Calculated properties

## Sr2ZnSbAs (Cmc21)
r²SCAN+rVV10 results
shear modulus: 28.3 GPa
Young's modulus: 68.8 GPa
Poisson ratio: 0.21
density: 4.90 g/cm³
hydrostatic bulk modulus: 38.9 GPa
universal anisotropy index: 0.27

## Sr₂IrC (Immm)
r²SCAN+rVV10 results
shear modulus: 21.5 GPa
Young's modulus: 54.6 GPa
Poisson ratio: 0.27
density: 5.38 g/cm³
hydrostatic bulk modulus: 25.7 GPa
universal anisotropy index: 13